MgFeVP4O14 (space group P1) by r²SCAN+U (remark: without LO-TO splitting) → ω_max(Γ) 1247 cm^-1